{"formula": "Ca9CdO10", "sg": "C2/m", "case": "Cl on O's site, site 8j at 0.25 0.1 0.25, in the growth that favours it most", "xc": "r²SCAN with HSE06 band edges", "remark": "further charges may be stable", "formation energy with Fermi level in mid gap [eV]": 1.79}
{"formula": "T2-MgAl2C2", "case": "B substitutional on C (B_C), growth conditions giving the lowest defect formation energy", "xc": "r²SCAN with HSE06 band edges", "formation energy with Fermi level in mid gap [eV]": 1.16}
{"formula": "pyrochlore Tm2Ti2O7", "case": "O vacancy (V_O), Wyckoff position 48f (0.42, 0.12, 0.12), at the chemical potential limit most favorable to the defect", "xc": "r²SCAN with HSE06 band edges", "remark": "further charges may be stable", "formation energy with Fermi level in mid gap [eV]": -1.03}
{"formula": "NaBS2O8", "sg": "P2/c, #13", "case": "B vacancy (V_B), growth conditions giving the lowest defect formation energy", "xc": "r²SCAN with HSE06 band edges", "remark": "further charges may be stable", "formation energy with Fermi level in mid gap [eV]": 0.91}
{"formula": "BaSiN2", "sg": "Cmce, #64", "case": "Ba vacancy (V_Ba), growth conditions giving the lowest defect formation energy", "xc": "r²SCAN with HSE06 band edges", "remark": "further charges may be stable", "formation energy with Fermi level in mid gap [eV]": 1.19}
{"formula": "ordered Mg0.75Zn0.25S", "sg": "P-43m, #215", "case": "Mg vacancy (V_Mg), growth conditions giving the lowest defect formation energy", "xc": "r²SCAN with HSE06 band edges", "remark": "further charges may be stable", "formation energy with Fermi level in mid gap [eV]": 1.94}
{"formula": "YSc3Se6", "sg": "P2_1/m, #11", "case": "antisite Y on the Sc sublattice (Y_Sc), 2e position (0.71, 0.25, 0.98), grown under conditions most conducive to this defect", "xc": "r²SCAN with HSE06 band edges", "formation energy with Fermi level in mid gap [eV]": 0.01}
{"formula": "InGeTe3", "sg": "P-31m, #162", "case": "Sb substitutional on Te (Sb_Te), growth conditions giving the lowest defect formation energy", "xc": "r²SCAN+rVV10 with HSE06 band edges", "remark": "further charges may be stable", "formation energy with Fermi level in mid gap [eV]": 0.97}
{"formula": "ordered Hg0.5Cd0.5S", "sg": "Pmn2_1, #31", "case": "antisite S on the Hg sublattice (S_Hg), growth conditions giving the lowest defect formation energy", "xc": "r²SCAN+rVV10 with HSE06 band edges", "remark": "further charges may be stable", "formation energy with Fermi level in mid gap [eV]": 1.61}
{"formula": "Lu5GaS9", "sg": "P-1", "case": "Zr on Lu's site, site 2i at 0.36 0.16 0.77, in the growth that favours it most", "xc": "r²SCAN with HSE06 band edges", "remark": "further charges may be stable", "formation energy with Fermi level in mid gap [eV]": -0.12}
{"formula": "AlTaO4", "sg": "Pbcn, #60", "case": "Al vacancy (V_Al), growth conditions giving the lowest defect formation energy", "xc": "r²SCAN with HSE06 band edges", "formation energy with Fermi level in mid gap [eV]": 1.66}
{"formula": "MgHgZn2S4", "sg": "I-42m", "case": "Li on Zn's site, in the growth that favours it most", "xc": "r²SCAN with HSE06 band edges", "formation energy with Fermi level in mid gap [eV]": 0.15}
{"formula": "ordered AgIn0.5Ga0.5O2", "sg": "P-3m1, #164", "case": "antisite In on the Ga sublattice (In_Ga), μi fixed by the host's decomposition phases", "xc": "r²SCAN with HSE06 band edges", "remark": "Its formation energy is below zero at every Fermi level, so either the crystal takes up this defect in bulk, or a competing phase that would limit it isn't listed", "formation energy with Fermi level in mid gap [eV]": -0.35}
{"formula": "SrCuScSe2S", "sg": "Cmcm, #63", "case": "Mg substitutional on Sc (Mg_Sc), growth conditions giving the lowest defect formation energy", "xc": "r²SCAN with HSE06 band edges", "formation energy with Fermi level in mid gap [eV]": 0.13}
{"formula": "Tl4SiS4", "sg": "Cc, #9", "case": "Si vacancy (V_Si), growth conditions giving the lowest defect formation energy", "xc": "r²SCAN+rVV10 with HSE06 band edges", "remark": "further charges may be stable", "formation energy with Fermi level in mid gap [eV]": 0.51}
{"formula": "LaBiCu2O2Se2", "sg": "P4mm, #99", "case": "N substitutional on O (N_O), growth conditions giving the lowest defect formation energy", "xc": "r²SCAN with HSE06 band edges", "formation energy with Fermi level in mid gap [eV]": 2.74}